Simulation summary

MACE-MPA-0 (machine-learned potential) run on In1 Nb1 O6 Sr2 (space group Fm-3m, #225) finished: unit cell volume (Z = 4) = 568.9 Å³, volume per atom = 14.22 Å³
DFT (PBEsol) run on C1 In1 Ni3 (space group Pm-3m, #221) finished: unit cell volume = 55.82 Å³, number of formula units Z = 1, volume per atom = 11.16 Å³